Calculated properties

We ran DFT (PBEsol) on tetragonal Pd<sub>3</sub>Pt<sub>5</sub> [I4/mmm, tetragonal] and found that its unit cell volume is 236.6 Å³ and its number of formula units Z is 2.

When monoclinic In<sub>2</sub>AlPSbAs [Pm, monoclinic] is calculated with DFT (PBEsol), the unit cell volume is 326.9 Å³, the number of formula units Z is 2 and the volume per atom is 27.25 Å³.

We ran r2SCAN meta-GGA on rhombohedral MgSbF<sub>6</sub> [R-3, rhombohedral] and found that its unit cell volume (hexagonal axes) is 332.6 Å³ and its number of formula units Z is 3.

When orthorhombic AgInNpS<sub>4</sub> [Imma, orthorhombic] is calculated with r2SCAN meta-GGA, the unit cell volume (Z = 4) is 679.0 Å³.

We ran MACE-MPA-0 (machine-learned potential) on tetragonal NaO [P4<sub>2</sub>/mmc, tetragonal] and found that its unit cell volume (4 atoms) is 68.88 Å³.

When hexagonal TiMoS<sub>2</sub>Te<sub>2</sub> [P-6m2, hexagonal] is calculated with DFT-LDA, the unit cell volume (Z = 1) is 123.9 Å³.

When β-Zn2P2O7 [C2/m] is calculated with DFT (PBE), the unit cell volume (Z = 2) is 246.8 Å³.

When tetragonal ordered InSb<sub>0.5</sub>P<sub>0.5</sub> [P-4m2, tetragonal] is calculated with PBE+D3, the unit cell volume is 123.3 Å³, the number of atoms in the cell is 4 and the volume per atom is 30.83 Å³.